- K2AlF6 (P-3m1): DFT (r2SCAN) cell volume V (Z = 1) 122.5 Å³, volume per atom 13.61 Å³
- Ag2MgSiTe4 (I-4): r2SCAN+rVV10 cell volume V (16 atoms) 492.4 Å³, volume per atom 30.78 Å³
- Br4Cs2Ge (I4/mmm): MS0 cell volume V 555.4 Å³, number of formula units Z 2
- Be7SiN6 (P-3m1): DFT (r2SCAN) cell volume V 204.4 Å³, number of formula units Z 2, volume per atom 7.300 Å³
- BaHfKNbO6 (F-43m): DFT (r2SCAN) cell volume V (40 atoms) 548.4 Å³, volume per atom 13.71 Å³
- Ge3PbSe2Te2 (Cm): PBEsol0 cell volume V (Z = 2) 418.6 Å³
- NbPt6Sn (P4/mmm): MACE-MPA-0 (machine-learned potential) cell volume V (8 atoms) 131.1 Å³
- InNdPt4 (F-43m): DFT (r2SCAN) cell volume V 448.6 Å³, number of formula units Z 4, volume per atom 18.69 Å³
- GaAlSb2 (P-4m2): DFT-LDA cell volume V 112.3 Å³, number of formula units Z 1
- Pt4Si3Zn (Pm): DFT (r2SCAN) cell volume V (8 atoms) 120.6 Å³
- MnNaSe4V2 (R-3m): DFT (r2SCAN) cell volume V (hexagonal axes, 24 atoms) 481.9 Å³, volume per atom 20.08 Å³
- SiTi2 (P-62m): DFT (r2SCAN) cell volume V 140.9 Å³, number of atoms in the cell 9
- Sc2TaRh9 (P4/mmm): DFT (r2SCAN) cell volume V 176.2 Å³, number of formula units Z 1
- Sn2HfTiO6 (Pmm2): SevenNet-0 (machine-learned potential) cell volume V 140.5 Å³, number of atoms in the cell 10, volume per atom 14.05 Å³
- Pd9Pb2Ge (P-3m1): DFT (PBEsol) cell volume V 189.8 Å³, number of atoms in the cell 12, volume per atom 15.82 Å³
- In3Li3PdPt3SnTi4 (R3m): r2SCAN+rVV10 cell volume V (hexagonal axes) 743.0 Å³, number of formula units Z 3